DFT-r2SCAN gives orthorhombic Hf2C (space group Pnma, orthorhombic) a Fermi-level DOS including spin-orbit effects of 0.55 per eV per atom and an E_coh with spin-orbit coupling of 7.27 eV atom⁻¹.

DFT-r2SCAN gives tetragonal TiTa2Pd (space group P4mm, tetragonal) a Fermi-level DOS including spin-orbit effects of 0.79 per eV per atom.

DFT-r2SCAN predicts that tetragonal CaTa2Al4 (space group I4/mmm, tetragonal) has a Fermi-level DOS including spin-orbit effects of 0.54 per eV per atom and an E_coh with spin-orbit coupling of 4.77 eV atom⁻¹.

DFT-r2SCAN predicts that SrEuCu2Sn4 (space group Amm2) has a Fermi-level DOS including spin-orbit effects of 0.44 per eV per atom.

DFT-r2SCAN predicts that Sc6Pd5Pt (space group Immm) has a Fermi-level DOS including spin-orbit effects of 0.58 per eV per atom.

r2SCAN+rVV10 predicts that La4OsRhCl2 (space group P2/m) has a Fermi-level DOS including spin-orbit effects of 0.39 per eV per atom and an E_coh with spin-orbit coupling of 5.40 eV atom⁻¹.

r2SCAN+U gives Na2FeOsO6 (space group C2/m) a Fermi-level DOS including spin-orbit effects of 0.23 per eV per atom.

DFT-r2SCAN predicts that orthorhombic NbRuPtCu (space group Pmmm, orthorhombic) has a Fermi-level DOS including spin-orbit effects of 0.22 per eV per atom and an E_coh with spin-orbit coupling of 5.74 eV atom⁻¹.